DFT results

Ba2O2H2BrCl [P3m1] by r2SCAN → hole mass (in the ab plane) 5.4 m_e
LiAg2NbSe4 [P-42m] by r2SCAN+rVV10 → hole mass (in the ab plane) 0.51 m_e, hole mass (along c) 8.0 m_e
Y2TbCs3S6 [C2/m] by r2SCAN+rVV10 → hole mass (along a) 0.74 m_e, hole mass (along b) 0.74 m_e, hole mass (normal to the ab plane) 4.7 m_e
CaEuO2H2Br2 [P3m1] by r2SCAN → hole mass (in the ab plane) 13 m_e